r2SCAN+rVV10 run on C16H20CuMo6N6O22 (space group P-1, No. 2) finished: average Bader charge of Cu = 1.32 e, average Bader charge of Mo = 2.78 e, average Bader charge of C = 0.25 e, average Bader charge of O = -1.03 e, average Bader charge of N = -0.97 e, average Bader charge of H = 0.32 e